First-principles data

IrYP in P213, #198; r2SCAN meta-GGA; reflectance at 450 nm: 52 %; reflectance at 550 nm: 49 %; reflectance at 633 nm: 49 %; reflectance at 650 nm: 49 %
C2H2O4Pb in P212121; r2SCAN+rVV10; ΔEf: -1.1 eV/atom
AuPd2Mg6 in P-3m1, #164; r2SCAN meta-GGA; maximum ρλ over the transport axes: 13.1 ×10⁻¹⁶ Ω m²
Cs7O in P-6m2; r2SCAN meta-GGA; hyperbolic spectral bandwidth Δ(ħω): 0.00 eV; average interband dielectric loss factor ε″ over the 800–2500 nm band: 2.2
RuLaSi in P4/nmm, #129; r2SCAN meta-GGA; average interband dielectric loss factor ε″ over the 800–2500 nm band: 19
C6H4BF3N2Se in P-1, #2; HSE06 hybrid DFT; calculated Eg (direct): 2.80 eV; calculated band gap with SOC: 2.69 eV
VF4(100) slab in P21/c, #14, F-terminated, with F and V beneath; r2SCAN+U+rVV10; E_cleav: 17.4 meV Å⁻²; tensile surface stress τ averaged over in-plane directions: 0.0 N/m
Pt2Y3La in Pmc21, #26; r2SCAN meta-GGA; unscreened free-carrier plasma energy ħω_p: 2.13 eV; minimum principal-axis bare plasma energy ħω_p,min: 1.70 eV; lowest plasmon frequency: 12.35 eV; negative of the ratio of the real to the imaginary part of the permittivity at 633 nm: 0.14; solar absorptance at zero transmittance: 46 %; daylight transmittance of a 10 nm film: 31 %
Al3GaZn2O8 in R-3m, #166; PET-MAD-S 1.6 (machine-learned potential); lowest optical phonon frequency at Γ (imaginary shown as negative): 181.1 1/cm; mean κ_lat (T = 300 K): 22.98 W m-1 K-1; κ_lat ⊥ c at room temperature: 21.46 W m-1 K-1; lattice thermal conductivity in the c direction at room temperature: 26.02 W m-1 K-1; average lattice thermal conductivity of the isotopically pure crystal at room temperature: 23.68 W m-1 K-1
Hg6GeTe4S4 in F-43m, #216; r2SCAN+rVV10; B0: 40 GPa
GaInBr4 in P2/c, #13; r2SCAN+rVV10; electric field gradient Vzz at Ga: -1.02 ×10²¹ V/m²; electric field gradient asymmetry η at the gallium nucleus: 0.74; magnitude of the Ga quadrupole coupling constant: 4.23 MHz; frequency of the uppermost Ga NQR line: 2.30 MHz
In(110) (I4/mmm)/NdMg2(100) (Fd-3m) stack, fit 4; r2SCAN+rVV10; W_sep: 2.41 J m-2; d_min (film–substrate): 2.91 Å; contact potential difference: 1.10 eV
WTi in Cmmm, #65; r2SCAN meta-GGA; Ti-3d N(EF) per eV per Ti atom: 1.15; W-5d N(EF) per eV per W atom: 0.60
Be2Cs2AsP in Cm, #8; r2SCAN+rVV10; distance to the convex hull: 1 meV atom⁻¹; cohesive energy of the solid: 3.26 eV/atom; volumetric mass density: 3.91 g/cm³
Ga5CoCa in P4/mmm, #123; r2SCAN meta-GGA; single-crystal elastic constant C11: 163 GPa; single-crystal elastic constant C12: 29.5 GPa; single-crystal elastic constant C13: 43.7 GPa; single-crystal elastic constant C33: 140 GPa; single-crystal elastic constant C44: 56.0 GPa; single-crystal elastic constant C66: 46.2 GPa
SnGeTe2 in Cm, #8; r2SCAN meta-GGA; B0: 28 GPa
C10H10Fe in P21/c, at 3 GPa; HSE06+D3; cell parameter a: 5.392 Å; unit cell dimension b: 7.743 Å; lattice constant c: 9.380 Å; volumetric mass density: 1.895 g/cm³; average nearest-neighbour interatomic distance: 1.121 Å; shortest center-to-vertex distance in the Fe coordination polyhedron: 2.029 Å
Ga2AuCu3Ca4 in Cm, #8; HSE06 hybrid DFT; calculated Eg: 0.0 eV
BiTi electrode on a-Al2O3; r2SCAN meta-GGA (remark: a learned potential made the glass); work function of the separated electrode: 4.06 eV; unrelaxed Wad: 0.487 J m-2
C10H12F6FeN4O6S2 in P-1, #2; r2SCAN+rVV10; mean net atomic charge of F from Bader analysis: -0.67 e
BaPdGe3 in Fmm2; DFT-LDA; mean atomic volume: 21 Å³/atom
Ru3Hf3Ge2Si in P-62m, #189; r2SCAN meta-GGA; shear modulus: 109 GPa; Young's modulus: 277 GPa; transverse contraction ratio: 0.28; volumetric mass density: 11.7 g/cm³; modulus of hydrostatic compression: 206 GPa; AU: 0.08
Pt12PdRh3 in P4/mmm, #123; r2SCAN meta-GGA; ΔEf: 0.0 eV/atom
P6/mmm TaB2(0001) on R-3c Al2O3(0001); r2SCAN+rVV10 with HSE06 band edges (remark: this method failed a lab check: a barrier's change between two metals on one substrate); Schottky barrier Φn: 4.16 eV; Schottky barrier Φp: 4.04 eV